## F8 Li2 Pb1 Zr1 in I-4
DD-RSH-CAM with spin-orbit coupling results
computed lowest direct band-to-band transition energy minus band gap in DD-RSH-CAM: 0.01 eV

## Ag2BrCl3 in R-3m
DD-RSH-CAM with spin-orbit coupling results
computed lowest direct band-to-band transition energy minus band gap in DD-RSH-CAM: 0.17 eV

## CuBe2AlSe4 in Pc
DD-RSH-CAM with spin-orbit coupling results
computed lowest direct band-to-band transition energy minus band gap in DD-RSH-CAM: 0.02 eV

## K2BaSrAs2 in Pmn21
DD-RSH-CAM with spin-orbit coupling results
computed lowest direct band-to-band transition energy minus band gap in DD-RSH-CAM: 0.00 eV

## ordered CaSe0.5S0.5 in R-3m
DD-RSH-CAM with spin-orbit coupling results
computed lowest direct band-to-band transition energy minus band gap in DD-RSH-CAM: 0.97 eV